## Ga2GeS [I-42d], at 300 K
r2SCAN results
phonon frequency below which 50% of the heat is carried: 47 cm^-1
phonon frequency below which 90% of the heat is carried: 114 cm^-1

## HgCd<sub>2</sub>SeS<sub>2</sub> [Cmc2<sub>1</sub>], temp. 300 K
r2SCAN+rVV10 results
phonon frequency below which 50% of the heat is carried: 36 cm^-1
phonon frequency below which 90% of the heat is carried: 95 cm^-1

## TeO<sub>3</sub> [Pnna], temp. 600 K
r2SCAN results
phonon frequency below which 50% of the heat is carried: 57 cm^-1
phonon frequency below which 90% of the heat is carried: 162 cm^-1

## LiVPO<sub>4</sub> [Cmcm], temp. 600 K
r2SCAN+U results
phonon frequency below which 50% of the heat is carried: 100 cm^-1
phonon frequency below which 90% of the heat is carried: 214 cm^-1

## BaHf<sub>4</sub>(PO<sub>4</sub>)<sub>6</sub> [R-3], temp. 300 K
r2SCAN results
phonon frequency below which 50% of the heat is carried: 55 cm^-1
phonon frequency below which 90% of the heat is carried: 212 cm^-1

## MgZn2TeO6 [C2/c], at 300 K
r2SCAN results
phonon frequency below which 50% of the heat is carried: 57 cm^-1
phonon frequency below which 90% of the heat is carried: 117 cm^-1

## Sr2BiAlSe5 [Cmc21], at 300 K
r2SCAN+rVV10 results
phonon frequency below which 50% of the heat is carried: 34 cm^-1
phonon frequency below which 90% of the heat is carried: 125 cm^-1

## Ni<sub>7</sub>PdSi<sub>8</sub> [P-1], temp. 600 K
r2SCAN results
phonon frequency below which 50% of the heat is carried: 69 cm^-1
phonon frequency below which 90% of the heat is carried: 126 cm^-1

## sillimanite (Al<sub>2</sub>SiO<sub>5</sub>), temp. 300 K
r2SCAN results
phonon frequency below which 50% of the heat is carried: 109 cm^-1
phonon frequency below which 90% of the heat is carried: 331 cm^-1

## GeSbP [Pm], temp. 600 K
r2SCAN+rVV10 results
phonon frequency below which 50% of the heat is carried: 46 cm^-1
phonon frequency below which 90% of the heat is carried: 121 cm^-1

## BaSrPdF<sub>6</sub> [Aea2], temp. 300 K
r2SCAN results
phonon frequency below which 50% of the heat is carried: 37 cm^-1
phonon frequency below which 90% of the heat is carried: 179 cm^-1

## CdIn<sub>4</sub>As<sub>4</sub>Se [R3m], temp. 300 K
r2SCAN+rVV10 results
phonon frequency below which 50% of the heat is carried: 32 cm^-1
phonon frequency below which 90% of the heat is carried: 73 cm^-1

## Sr(VO)<sub>2</sub>(PO<sub>4</sub>)<sub>2</sub> [Fdd2], temp. 300 K
r2SCAN+U results
phonon frequency below which 50% of the heat is carried: 67 cm^-1
phonon frequency below which 90% of the heat is carried: 217 cm^-1

## NbPt<sub>3</sub> [Pmmn], temp. 600 K
r2SCAN results
phonon frequency below which 50% of the heat is carried: 62 cm^-1
phonon frequency below which 90% of the heat is carried: 132 cm^-1

## As<sub>2</sub>Te<sub>5</sub> [C2/m], temp. 600 K
r2SCAN+rVV10 results
phonon frequency below which 50% of the heat is carried: 35 cm^-1
phonon frequency below which 90% of the heat is carried: 119 cm^-1

## BiTeCl [P6<sub>3</sub>mc], temp. 600 K
r2SCAN+rVV10 results
phonon frequency below which 50% of the heat is carried: 30 cm^-1
phonon frequency below which 90% of the heat is carried: 61 cm^-1

## β-Cu<sub>2</sub>V<sub>2</sub>O<sub>7</sub>, temp. 300 K
r2SCAN results
phonon frequency below which 50% of the heat is carried: 53 cm^-1
phonon frequency below which 90% of the heat is carried: 280 cm^-1

## AgZn<sub>2</sub>InS<sub>4</sub> [I-42m], temp. 300 K
r2SCAN results
phonon frequency below which 50% of the heat is carried: 35 cm^-1
phonon frequency below which 90% of the heat is carried: 112 cm^-1

## double perovskite Ca<sub>2</sub>ScOsO<sub>6</sub>, temp. 600 K
r2SCAN results
phonon frequency below which 50% of the heat is carried: 77 cm^-1
phonon frequency below which 90% of the heat is carried: 175 cm^-1

## orthorhombic BaSi2 [Pnma], at 600 K
r2SCAN results
phonon frequency below which 50% of the heat is carried: 31 cm^-1
phonon frequency below which 90% of the heat is carried: 70 cm^-1

## CaPtTeO<sub>6</sub> [P312], temp. 600 K
r2SCAN results
phonon frequency below which 50% of the heat is carried: 86 cm^-1
phonon frequency below which 90% of the heat is carried: 167 cm^-1

## ZrTe [P-6m2], at 600 K
r2SCAN results
phonon frequency below which 50% of the heat is carried: 85 cm^-1
phonon frequency below which 90% of the heat is carried: 140 cm^-1

## Ag2Sc2ZrS6 [P-31m], at 300 K
r2SCAN results
phonon frequency below which 50% of the heat is carried: 139 cm^-1
phonon frequency below which 90% of the heat is carried: 291 cm^-1

## Hf<sub>7</sub>TiO<sub>16</sub> [P1], temp. 600 K
r2SCAN results
phonon frequency below which 50% of the heat is carried: 59 cm^-1
phonon frequency below which 90% of the heat is carried: 242 cm^-1

## BaSn<sub>2</sub>S<sub>5</sub> [Pccn], temp. 300 K
r2SCAN+rVV10 results
phonon frequency below which 50% of the heat is carried: 36 cm^-1
phonon frequency below which 90% of the heat is carried: 129 cm^-1

## M′-NdTaO<sub>4</sub>, temp. 600 K
r2SCAN results
phonon frequency below which 50% of the heat is carried: 65 cm^-1
phonon frequency below which 90% of the heat is carried: 356 cm^-1

## Na<sub>3</sub>IrO<sub>4</sub> [Cmmm], temp. 600 K
r2SCAN results
phonon frequency below which 50% of the heat is carried: 119 cm^-1
phonon frequency below which 90% of the heat is carried: 444 cm^-1

## La<sub>3</sub>CdAlS<sub>7</sub> [P6<sub>3</sub>], temp. 600 K
r2SCAN results
phonon frequency below which 50% of the heat is carried: 34 cm^-1
phonon frequency below which 90% of the heat is carried: 83 cm^-1

## orthorhombic Ba<sub>2</sub>P<sub>2</sub>O<sub>7</sub>, temp. 600 K
r2SCAN results
phonon frequency below which 50% of the heat is carried: 45 cm^-1
phonon frequency below which 90% of the heat is carried: 163 cm^-1

## Mn2GaCr3S8 [R-3m], at 600 K
r2SCAN results
phonon frequency below which 50% of the heat is carried: 53 cm^-1
phonon frequency below which 90% of the heat is carried: 152 cm^-1

## BaYAgSe<sub>3</sub> [Cmcm], temp. 300 K
r2SCAN+rVV10 results
phonon frequency below which 50% of the heat is carried: 37 cm^-1
phonon frequency below which 90% of the heat is carried: 106 cm^-1

## MgBe<sub>2</sub>S<sub>3</sub> [Cc], temp. 600 K
r2SCAN results
phonon frequency below which 50% of the heat is carried: 81 cm^-1
phonon frequency below which 90% of the heat is carried: 235 cm^-1